Computed values

| formula | symmetry | system | functional | remark | result | lab value |
|---|---|---|---|---|---|---|
| In0.3125Al0.3125Ga0.375N/AlxGa1−xN (x = 0.5) interface on GaN(0001) | - | - | HSE06 with spin–orbit coupling | - | band offset CBM(Al0.5Ga0.5N) − CBM(In0.3125Al0.3125Ga0.375N) 1.04 eV; computed bandgap of In0.3125Al0.3125Ga0.375N 2.72 eV; computed bandgap of Al0.5Ga0.5N 4.12 eV | - |
| trigonal Te | P3121 | (11-20) surface, ending in Te over 2 Te, from the bulk band edges | HSE06 | - | CBM depth below vacuum 4.4 eV | Te (P3121): surface electron affinity 4.6 eV |
| TiRhAg2 | I4/mmm | - | r²SCAN | doubtful | lowest zone-center optical phonon frequency (negative if imaginary) 42.85 1/cm | - |
| Cs3RbCu4(SO4)8 | P-1, #2 | - | r2SCAN+U | - | volumetric mass density 3.57 g/cm^3; energy relative to competing phases 45 meV/atom | - |